Calculated properties

La<sub>2</sub>Si<sub>3</sub>O<sub>9</sub> (P6<sub>3</sub>/m) was studied in a learned potential, harmonic, on a structure that the potential relaxed and DFT didn't, where its ω<sub>upper</sub>/ω<sub>lower</sub> of the lowest phonon gap (MLIP, 1 if none) equals 1.02, its zero-point vibrational energy (ZPVE) from a machine-learning interatomic potential equals 86.6 meV atom⁻¹ and its vibrational entropy at 298 K by a learned potential equals 246 J/(mol K).

Cs<sub>4</sub>FeMo<sub>3</sub>O<sub>12</sub> (Cc) was studied in a learned potential, harmonic, on a structure that the potential relaxed and DFT didn't, where its ω<sub>upper</sub>/ω<sub>lower</sub> of the lowest phonon gap (MLIP, 1 if none) equals 1.2, its zero-point vibrational energy (ZPVE) from a machine-learning interatomic potential equals 57.1 meV atom⁻¹ and its vibrational entropy at 298 K by a learned potential equals 616 J/(mol K).

Within a learned potential, harmonic, on a structure that the potential relaxed and DFT didn't, La5In2 (Ibam) is found to have an ω<sub>upper</sub>/ω<sub>lower</sub> of the lowest phonon gap (MLIP, 1 if none) of 1, a zero-point vibrational energy (ZPVE) from a machine-learning interatomic potential of 14.6 meV atom⁻¹ and a vibrational entropy at 298 K by a learned potential of 360.5 J/(mol K).

Within a learned potential, harmonic, on a structure that the potential relaxed and DFT didn't, Ba<sub>4</sub>HfO<sub>6</sub> (R-3c) is found to have an ω<sub>upper</sub>/ω<sub>lower</sub> of the lowest phonon gap (MLIP, 1 if none) of 1.08, a zero-point vibrational energy (ZPVE) from a machine-learning interatomic potential of 43.9 meV atom⁻¹ and a vibrational entropy at 298 K by a learned potential of 319 J/(mol K).

Sc2InP (P63/mmc) (at: M) was studied in a learned potential, harmonic, on a structure that the potential relaxed and DFT didn't, where its ω<sub>upper</sub>/ω<sub>lower</sub> of the lowest phonon gap (MLIP, 1 if none) equals 1.05, its zero-point vibrational energy (ZPVE) from a machine-learning interatomic potential equals 37.2 meV atom⁻¹, its vibrational entropy at 298 K by a learned potential equals 126.8 J/(mol K) and its ω<sub>min</sub>(M) (MLIP, negative if imaginary) equals 20 cm⁻¹.

BaAuInO<sub>4</sub> (Pnna) was studied in PET-MAD, harmonic, on a structure that the potential relaxed and DFT didn't, where its ω<sub>upper</sub>/ω<sub>lower</sub> of the lowest phonon gap (MLIP, 1 if none) equals 1.03, its zero-point vibrational energy (ZPVE) from a machine-learning interatomic potential equals 55.0 meV atom⁻¹ and its vibrational entropy at 298 K by a learned potential equals 176.4 J/(mol K).

Na<sub>3</sub>Mg<sub>6</sub>AlP<sub>6</sub>O<sub>24</sub> (R-3c) (element: Mg) was studied in a learned potential, harmonic, on a structure that the potential relaxed and DFT didn't, where its ω<sub>upper</sub>/ω<sub>lower</sub> of the lowest phonon gap (MLIP, 1 if none) equals 1.38, its zero-point vibrational energy (ZPVE) from a machine-learning interatomic potential equals 92.1 meV atom⁻¹, its vibrational entropy at 298 K by a learned potential equals 572 J/(mol K), its Mg-projected average phonon frequency ⟨ω⟩ (ML potential) equals 291 cm⁻¹ and its rms displacement of Mg along one axis at 298 K from a machine-learned potential equals 0.097 Å.

ordered In<sub>1.5</sub>Ga<sub>0.5</sub>O<sub>3</sub> (R-3) was studied in a learned potential, harmonic, on a structure that the potential relaxed and DFT didn't, where its ω<sub>upper</sub>/ω<sub>lower</sub> of the lowest phonon gap (MLIP, 1 if none) equals 1.01, its zero-point vibrational energy (ZPVE) from a machine-learning interatomic potential equals 65.5 meV atom⁻¹ and its vibrational entropy at 298 K by a learned potential equals 94.5 J/(mol K).

Within PET-OMat, harmonic, on a structure that the potential relaxed and DFT didn't, Ba<sub>2</sub>MnF<sub>7</sub> (C2/c) is found to have an ω<sub>upper</sub>/ω<sub>lower</sub> of the lowest phonon gap (MLIP, 1 if none) of 1.17, a zero-point vibrational energy (ZPVE) from a machine-learning interatomic potential of 40.2 meV atom⁻¹ and a vibrational entropy at 298 K by a learned potential of 312 J/(mol K).

RhNb<sub>2</sub>O<sub>7</sub> (P2<sub>1</sub>/c) was studied in PET-OMat, harmonic, on a structure that the potential relaxed and DFT didn't, where its ω<sub>upper</sub>/ω<sub>lower</sub> of the lowest phonon gap (MLIP, 1 if none) equals 1, its zero-point vibrational energy (ZPVE) from a machine-learning interatomic potential equals 68.8 meV atom⁻¹ and its vibrational entropy at 298 K by a learned potential equals 182 J/(mol K).

Within a learned potential, harmonic, on a structure that the potential relaxed and DFT didn't, YScHfSe<sub>5</sub> (C2) is found to have an ω<sub>upper</sub>/ω<sub>lower</sub> of the lowest phonon gap (MLIP, 1 if none) of 1, a zero-point vibrational energy (ZPVE) from a machine-learning interatomic potential of 28.1 meV atom⁻¹ and a vibrational entropy at 298 K by a learned potential of 289.6 J/(mol K).

Ca3Zn2O5 (Pbam) was studied in PET-MAD, harmonic, on a structure that the potential relaxed and DFT didn't, where its ω<sub>upper</sub>/ω<sub>lower</sub> of the lowest phonon gap (MLIP, 1 if none) equals 1.08, its zero-point vibrational energy (ZPVE) from a machine-learning interatomic potential equals 54.7 meV atom⁻¹ and its vibrational entropy at 298 K by a learned potential equals 222 J/(mol K).

Within PET-OMat, harmonic, on a structure that the potential relaxed and DFT didn't, ZnNi<sub>2</sub>GeO<sub>5</sub> (P2<sub>1</sub>/m) is found to have an ω<sub>upper</sub>/ω<sub>lower</sub> of the lowest phonon gap (MLIP, 1 if none) of 1.02, a zero-point vibrational energy (ZPVE) from a machine-learning interatomic potential of 64.1 meV atom⁻¹ and a vibrational entropy at 298 K by a learned potential of 166.5 J/(mol K).

Within a learned potential, harmonic, on a structure that the potential relaxed and DFT didn't, SrZn<sub>2</sub>Sb<sub>2</sub> (P-3m1) is found to have an ω<sub>upper</sub>/ω<sub>lower</sub> of the lowest phonon gap (MLIP, 1 if none) of 1, a zero-point vibrational energy (ZPVE) from a machine-learning interatomic potential of 21.7 meV atom⁻¹ and a vibrational entropy at 298 K by a learned potential of 210.0 J/(mol K).

PtIrBr<sub>7</sub> (P2<sub>1</sub>/c) was studied in PET-MAD, harmonic, on a structure that the potential relaxed and DFT didn't, where its ω<sub>upper</sub>/ω<sub>lower</sub> of the lowest phonon gap (MLIP, 1 if none) equals 1.19, its zero-point vibrational energy (ZPVE) from a machine-learning interatomic potential equals 24.6 meV atom⁻¹ and its vibrational entropy at 298 K by a learned potential equals 370.8 J/(mol K).

Within PET-MAD, harmonic, on a structure that the potential relaxed and DFT didn't, Sc3Ge2 (Cmme) is found to have an ω<sub>upper</sub>/ω<sub>lower</sub> of the lowest phonon gap (MLIP, 1 if none) of 1, a zero-point vibrational energy (ZPVE) from a machine-learning interatomic potential of 32.9 meV atom⁻¹ and a vibrational entropy at 298 K by a learned potential of 157.0 J/(mol K).

Sr<sub>3</sub>RhO<sub>5</sub> (P4/mbm) was studied in PET-OMat, harmonic, on a structure that the potential relaxed and DFT didn't, where its ω<sub>upper</sub>/ω<sub>lower</sub> of the lowest phonon gap (MLIP, 1 if none) equals 1.12, its zero-point vibrational energy (ZPVE) from a machine-learning interatomic potential equals 48.0 meV atom⁻¹ and its vibrational entropy at 298 K by a learned potential equals 234.9 J/(mol K).

SrCuSb<sub>2</sub>O<sub>5</sub> (P-3) was studied in PET-MAD, harmonic, on a structure that the potential relaxed and DFT didn't, where its ω<sub>upper</sub>/ω<sub>lower</sub> of the lowest phonon gap (MLIP, 1 if none) equals 1.05, its zero-point vibrational energy (ZPVE) from a machine-learning interatomic potential equals 61.7 meV atom⁻¹ and its vibrational entropy at 298 K by a learned potential equals 210.6 J/(mol K).

Within a learned potential, harmonic, on a structure that the potential relaxed and DFT didn't, ScPt<sub>3</sub> (Pm-3m) (element: Sc) is found to have an ω<sub>upper</sub>/ω<sub>lower</sub> of the lowest phonon gap (MLIP, 1 if none) of 1.21, a zero-point vibrational energy (ZPVE) from a machine-learning interatomic potential of 28.9 meV atom⁻¹, a vibrational entropy at 298 K by a learned potential of 139.6 J/(mol K), a Sc-projected average phonon frequency ⟨ω⟩ (ML potential) of 243 cm⁻¹ and an rms displacement of Sc along one axis at 298 K from a machine-learned potential of 0.064 Å.

Mo<sub>2</sub>SiO<sub>5</sub> (P-1) was studied in PET-MAD, harmonic, on a structure that the potential relaxed and DFT didn't, where its ω<sub>upper</sub>/ω<sub>lower</sub> of the lowest phonon gap (MLIP, 1 if none) equals 1.11, its zero-point vibrational energy (ZPVE) from a machine-learning interatomic potential equals 79.3 meV atom⁻¹ and its vibrational entropy at 298 K by a learned potential equals 120.8 J/(mol K).

SrLa<sub>2</sub>CuO<sub>5</sub> (C2/m) was studied in PET-OMat, harmonic, on a structure that the potential relaxed and DFT didn't, where its ω<sub>upper</sub>/ω<sub>lower</sub> of the lowest phonon gap (MLIP, 1 if none) equals 1, its zero-point vibrational energy (ZPVE) from a machine-learning interatomic potential equals 46.3 meV atom⁻¹ and its vibrational entropy at 298 K by a learned potential equals 235.8 J/(mol K).

Within PET-OMat, harmonic, on a structure that the potential relaxed and DFT didn't, Sr<sub>3</sub>Nb<sub>2</sub>CS<sub>4</sub> (C2/c) is found to have an ω<sub>upper</sub>/ω<sub>lower</sub> of the lowest phonon gap (MLIP, 1 if none) of 1.34, a zero-point vibrational energy (ZPVE) from a machine-learning interatomic potential of 38.9 meV atom⁻¹ and a vibrational entropy at 298 K by a learned potential of 311 J/(mol K).

orthorhombic Ti2GdNaO6 (Pmn21, orthorhombic) was studied in a learned potential, harmonic, on a structure that the potential relaxed and DFT didn't, where its ω<sub>upper</sub>/ω<sub>lower</sub> of the lowest phonon gap (MLIP, 1 if none) equals 1, its zero-point vibrational energy (ZPVE) from a machine-learning interatomic potential equals 65.1 meV atom⁻¹ and its vibrational entropy at 298 K by a learned potential equals 192 J/(mol K).

ScV<sub>2</sub>Ge (Cmcm) was studied in PET-OMat, harmonic, on a structure that the potential relaxed and DFT didn't, where its ω<sub>upper</sub>/ω<sub>lower</sub> of the lowest phonon gap (MLIP, 1 if none) equals 1, its zero-point vibrational energy (ZPVE) from a machine-learning interatomic potential equals 35.8 meV atom⁻¹ and its vibrational entropy at 298 K by a learned potential equals 117.2 J/(mol K).